Calculated properties

## Ba2Pd7Al12 [P-6]
r2SCAN results
E_above_hull: 48 meV/atom
cohesive energy of the solid: 4.30 eV atom⁻¹
D(EF): 0.44 per eV per atom
band-structure Sommerfeld coefficient γ_band: 21.8 mJ/(mol K²)
crystallographic density Dx: 5.94 g cm⁻³

## Ag14AuIn [Amm2]
r2SCAN results
E_above_hull: 7 meV/atom
cohesive energy of the solid: 2.90 eV atom⁻¹
D(EF): 0.25 per eV per atom
band-structure Sommerfeld coefficient γ_band: 9.6 mJ/(mol K²)
crystallographic density Dx: 10.77 g cm⁻³
formation energy with SOC: -0.030 eV atom⁻¹

## Nd4Si2O7Se3 [I41/amd]
r2SCAN results
vibrational entropy S_vib at T = 50 K: 38 J/(mol K)
vibrational entropy S_vib at T = 100 K: 125 J/(mol K)
vibrational entropy S_vib at T = 200 K: 277 J/(mol K)
vibrational entropy S_vib at T = 298 K: 392 J/(mol K)
vibrational entropy S_vib at T = 600 K: 632 J/(mol K)
vibrational entropy S_vib at T = 1000 K: 826 J/(mol K)

## Al5Sb3Te3 [Pmm2]
r2SCAN+rVV10 results
vibrational entropy S_vib at T = 50 K: 64 J/(mol K)
vibrational entropy S_vib at T = 100 K: 152 J/(mol K)
vibrational entropy S_vib at T = 200 K: 288 J/(mol K)
vibrational entropy S_vib at T = 298 K: 384 J/(mol K)
vibrational entropy S_vib at T = 600 K: 566 J/(mol K)
vibrational entropy S_vib at T = 1000 K: 705 J/(mol K)